Cu2CdSiTe2Se2 (Fmm2); HSE06; calculated minimum vertical gap between the valence and conduction bands 1.16 eV; calculated band gap including spin-orbit coupling 1.04 eV